DFT results

Co2PtNiAl2 (space group P4mm, No. 99) by HSE06 (remark: doubtful: the cell isn't fully relaxed) -> calculated band gap 0.00 eV
Ni4AgCu (space group Amm2) by SOGGA -> calculated band gap 0.00 eV
chalcopyrite CdGeP2 (space group I-42d) by HSE06 -> calculated band gap 1.68 eV [experiment: band gap = 1.8 eV]
GeSi2 (space group I41/amd, No. 141), +2.4% biaxial strain parallel to (001) by HSE06 -> calculated band gap 0.68 eV